Simulation summary

Compound; Symmetry; Functional; Result
tetragonal Ta2Pt9Al; #123; r²SCAN; "interband ε2 (0.5 eV) 26; interband ε2 (0.75 eV) 20; interband ε2 (1 eV) 32; interband ε2 (1.25 eV) 37; interband ε2 (1.5 eV) 29; interband ε2 (2 eV) 29"
La5Sn3Cl; P63/mcm; r²SCAN; "interband ε2 (3 eV) 10; interband ε2 (5 eV) 9.3"
orthorhombic BaAu2Ga; #59; r²SCAN; "interband ε2 (0.5 eV) 52; interband ε2 (0.75 eV) 45; interband ε2 (1 eV) 25; interband ε2 (1.25 eV) 20; interband ε2 (1.5 eV) 17; interband ε2 (2 eV) 11"
tetragonal BaNbAs; #129; r²SCAN+rVV10; "interband ε2 (0.5 eV) 36; interband ε2 (0.75 eV) 14; interband ε2 (1 eV) 11; interband ε2 (1.25 eV) 9.3; interband ε2 (1.5 eV) 8.4; interband ε2 (2 eV) 9.2"
tetragonal Ni2Rh4Sn2B; #139; r²SCAN; "interband ε2 (3 eV) 10; interband ε2 (5 eV) 8.0"
trigonal Yb2In3Ga; #156; r²SCAN; "interband ε2 (0.5 eV) 34; interband ε2 (0.75 eV) 27; interband ε2 (1 eV) 23; interband ε2 (1.25 eV) 26; interband ε2 (1.5 eV) 20; interband ε2 (2 eV) 47"
orthorhombic TmOsB2; #62; r²SCAN; "interband ε2 (3 eV) 13; interband ε2 (5 eV) 9.7"
tetragonal RhZn4; #87; r²SCAN; "interband ε2 (3 eV) 14; interband ε2 (5 eV) 7.9"
Hf3PtAl3Ge2; P-62m; r²SCAN; "interband ε2 (0.5 eV) 53; interband ε2 (0.75 eV) 31; interband ε2 (1 eV) 36; interband ε2 (1.25 eV) 26; interband ε2 (1.5 eV) 21; interband ε2 (2 eV) 24"
AuSb4; P21/c; r²SCAN+rVV10; "interband ε2 (3 eV) 21; interband ε2 (5 eV) 5.9"
Sr2Ag2Ga; C2/m; r²SCAN; "interband ε2 (3 eV) 5.2; interband ε2 (5 eV) 3.5"
tetragonal CrNiRh2; #139; r²SCAN; "interband ε2 (0.5 eV) 154; interband ε2 (0.75 eV) 94; interband ε2 (1 eV) 65; interband ε2 (1.25 eV) 46; interband ε2 (1.5 eV) 36; interband ε2 (2 eV) 24"
rhombohedral YNiCu2Ga4; #166; r²SCAN; "interband ε2 (0.5 eV) 78; interband ε2 (0.75 eV) 37; interband ε2 (1 eV) 18; interband ε2 (1.25 eV) 14; interband ε2 (1.5 eV) 13; interband ε2 (2 eV) 17"
LaNi3Si2; P63/mmc; r²SCAN; "interband ε2 (0.5 eV) 65; interband ε2 (0.75 eV) 36; interband ε2 (1 eV) 25; interband ε2 (1.25 eV) 17; interband ε2 (1.5 eV) 12; interband ε2 (2 eV) 14"
orthorhombic Hf2RuPt; #63; r²SCAN; "interband ε2 (0.5 eV) 47; interband ε2 (0.75 eV) 28; interband ε2 (1 eV) 21; interband ε2 (1.25 eV) 25; interband ε2 (1.5 eV) 25; interband ε2 (2 eV) 25"
tetragonal Y3Ru2Ge; #123; r²SCAN; "interband ε2 (3 eV) 13; interband ε2 (5 eV) 8.1"
D8m pentavanadium trisilicide; -; r²SCAN; "interband ε2 (3 eV) 17; interband ε2 (5 eV) 8.4"
orthorhombic BaAgAs2; #63; r²SCAN+rVV10; "interband ε2 (3 eV) 8.0; interband ε2 (5 eV) 7.5"
tetragonal VAu3; #123; r²SCAN; "interband ε2 (0.5 eV) 67; interband ε2 (0.75 eV) 38; interband ε2 (1 eV) 33; interband ε2 (1.25 eV) 34; interband ε2 (1.5 eV) 28; interband ε2 (2 eV) 24"
monoclinic Sr3Au2Ge2; #12; r²SCAN; "interband ε2 (0.5 eV) 21; interband ε2 (0.75 eV) 22; interband ε2 (1 eV) 19; interband ε2 (1.25 eV) 14; interband ε2 (1.5 eV) 9.9; interband ε2 (2 eV) 12"
tetragonal LaPtAuSn2; #129; r²SCAN; "interband ε2 (3 eV) 12; interband ε2 (5 eV) 7.0"
tetragonal TiTaRh2; #123; r²SCAN; "interband ε2 (0.5 eV) 35; interband ε2 (0.75 eV) 46; interband ε2 (1 eV) 54; interband ε2 (1.25 eV) 48; interband ε2 (1.5 eV) 31; interband ε2 (2 eV) 25"
LaPdAuGe2; P4/nmm; r²SCAN; "interband ε2 (3 eV) 11; interband ε2 (5 eV) 7.7"
hexagonal Sr3Ga2Al3; #194; r²SCAN; "interband ε2 (0.5 eV) 37; interband ε2 (0.75 eV) 22; interband ε2 (1 eV) 27; interband ε2 (1.25 eV) 27; interband ε2 (1.5 eV) 24; interband ε2 (2 eV) 23"